Simulation summary

strontium silver phosphide (SrAgP) (P6₃/mmc); r²SCAN; magnetic moment per atom 0.00 μ_B/atom
rubidium manganese tin chloride (Rb₃Mn₂SnCl₉) (P3̄m1); r²SCAN+U+rVV10; magnetic moment per atom 0.00 μ_B/atom
magnesium vanadium boride (Mg₂V₅B₁₂) (R3̄m); GGA-PBEsol; magnetic moment per atom 0.00 μ_B/atom
CoNiO₂Te₂ (P4mm), -2.4% equibiaxial strain in (001); TASK; magnetic moment per atom 0.53 μ_B/atom
gadolinium cobalt aluminum germanide (Gd₂CoAl₄Ge₂) (I4/mmm); r²SCAN; magnetic moment per atom 0.00 μ_B/atom
chromium zinc gallium carbide (Cr₄ZnGaC₂) (P6̄m2); r²SCAN (remark: the magnetic order is undecided); magnetic moment per atom 0.06 μ_B/atom
potassium thallium protactinium selenide (K₃TlPa₂Se₆) (C2/m); r²SCAN+rVV10; magnetic moment per atom 0.00 μ_B/atom
Li2MgTiO4 (C2); r²SCAN; magnetic moment per atom 0.00 μ_B/atom
Cs2EuBr4 (I4/mmm); r²SCAN+rVV10; magnetic moment per atom 1.00 μ_B/atom
cerium palladium iodide (CePdI₆) (P3̄1m); r²SCAN+rVV10; magnetic moment per atom 0.00 μ_B/atom
intermetallic IrCo (Pm3̄m); GGA-PBEsol (remark: not the ground state); magnetic moment per atom 0.80 μ_B/atom
BCNp (Cmcm); r²SCAN; magnetic moment per atom 0.00 μ_B/atom
YHfIrO6 (P-31c); r²SCAN; magnetic moment per atom 0.00 μ_B/atom
TlSe-type InGaSe2 (I4/mcm); r²SCAN; magnetic moment per atom 0.00 μ_B/atom
intermetallic TiCo₂Al₂ (I4/mmm), under 6 GPa; LDA; magnetic moment per atom 0.50 μ_B/atom
Y6N5F (C2/m); r²SCAN; magnetic moment per atom 0.00 μ_B/atom
WC-type chromium monocarbide; r²SCAN; magnetic moment per atom 0.00 μ_B/atom
strontium copper oxide (SrCu₃O₄) (P4/mmm); optB88-vdW+U; magnetic moment per atom 0.16 μ_B/atom
lithium iron vanadium selenide (LiFeVSe₃) (P2₁/m); r²SCAN; magnetic moment per atom 0.00 μ_B/atom
intermetallic LaAuCo₂ (R3m); HSE06 (remark: doubtful: it relaxed to a cell whose proportions differ from the given one's by over 8%); magnetic moment per atom 0.87 μ_B/atom
Ru-1212 (Ru-1212) (P4/mbm); r²SCAN; magnetic moment per atom 0.21 μ_B/atom
intermetallic ZrPt₅Co₂ (I4/mmm), AFM stacking of FM (110) layers; GGA-PBEsol; magnetic moment per atom 0.00 μ_B/atom
lithium scandium titanium oxide (Li₂ScTiO₄) (Imm2); r²SCAN+U; magnetic moment per atom 0.00 μ_B/atom
D03 triiron aluminide, [110] axis strained uniaxially by -0.75%; HSEsol; magnetic moment per atom 1.99 μ_B/atom [observed: unstrained Fe3Al (Fm-3m): saturation moment per atom 1.3 μB]